DFT results

At the r2SCAN level, MgMnCu4Ga2 (P4/mmm) shows a magnetization M of 0.5 μ_B/atom.

According to HSE06 + spin-orbit coupling, electrons in CaBi2Se4 (R-3m) has a maximum power factor per unit relaxation time (PF/τ) for Seebeck magnitudes ≥ 100 μV/K at 600 K of 4.9 ×10¹⁰ W/(m K² s) and a maximum power factor per unit relaxation time (PF/τ) for Seebeck magnitudes ≥ 100 μV/K at 900 K of 8.3 ×10¹⁰ W/(m K² s).

According to r2SCAN, LaZrIn6 (P4/mmm) has a 400–700 nm absorption cross section per volume of a sphere in water in the small-particle limit of 14 μm²/μm³ and a 700–1350 nm absorption cross section per volume of a sphere in water in the small-particle limit of 4.6 μm²/μm³.

At the r2SCAN level, ordered In1.5Al0.5F3 (Immm) shows an In 5s PDOS per atom integrated over occupied states of 1.7, a DOS-weighted average of E − E_VBM over occupied In 5s states of -1.51 eV, an In 5p PDOS per atom integrated over occupied states of 0.5, a DOS-weighted average of E − E_VBM over occupied In 5p states of -3.54 eV, an Al 3p PDOS per atom integrated over occupied states of 0.5 and a DOS-weighted average of E − E_VBM over occupied Al 3p states of -5.48 eV.

According to r2SCAN, the (101) surface of YRu4Sn6 (I-42m) (terminated by a half-occupied layer of YSn over Sn) has a specific surface energy of 1.5 J/m².

At the r2SCAN level, Y2CN2O2 (P63/mmc) shows a C33 of 249.7 GPa, a C44 of 8.18 GPa and a ν (Hill average) of 0.402.

At the HSE06 level, CePm2SmN4 (P2/m) (remark: 4f moments left out) shows a largest absolute integrated magnetization in any Ce atomic sphere of 0.71 μ_B.

According to PBEsol, a sheet of ordered NbPtSe1.5S0.5Te2 has a theoretical electronic band gap of 0.0 eV.